Simulation summary

PBEsol gives indium(III) antimonide (space group Pa-3, cubic) a unit cell volume (Z = 8) of 499.6 Å³.

LDA predicts that Sr2Ca2P2S (space group I4/mmm, tetragonal) has a volume of the unit cell of 383.1 Å³, a number of atoms in the cell of 14 and a volume per atom of 27.36 Å³.

r2SCAN gives Lu4Al3N7 (space group R3m) a volume of the unit cell (hexagonal axes, 42 atoms) of 468.7 Å³.

r2SCAN gives fluorite-type lead(II) fluoride a unit cell volume (Z = 4) of 207.6 Å³ and a volume per atom of 17.30 Å³.

MS2 gives tin selenohypodiphosphate (space group P21/c, monoclinic) a volume of the unit cell (20 atoms) of 521.4 Å³.

r2SCAN predicts that Cu3Au-type Pt3Zn has a conventional cell volume (4 atoms) of 59.08 Å³ and a volume per atom of 14.77 Å³.

r2SCAN+rVV10 gives PtTe2Br (space group C2/m, monoclinic) a unit-cell volume of 208.7 Å³ and a number of formula units Z of 2.

GFN1-xTB (tight binding) predicts that ordered Ge0.7Sn0.3 (space group Imm2, orthorhombic) has a volume of the conventional unit cell of 529.7 Å³, a number of atoms in the cell of 20 and a volume per atom of 26.49 Å³.

PET-OMat-S (machine-learned potential) gives GdAu2Si2 (space group P4/nmm) a volume of the conventional unit cell of 191.7 Å³ and a number of formula units Z of 2.

rVV10 predicts that ordered In0.25Ga0.75Te (space group P3m1, trigonal) has a volume of the conventional unit cell of 262.9 Å³ and a number of atoms in the cell of 8.

LAK predicts that cubic MgPb2TeO6 has a volume of the conventional unit cell of 521.5 Å³, a number of atoms in the cell of 40 and a volume per atom of 13.04 Å³.

MACE-MPA-0 (machine-learned potential) gives ScMnSi (space group Pnma, orthorhombic) a conventional cell volume of 188.8 Å³ and a number of atoms in the cell of 12.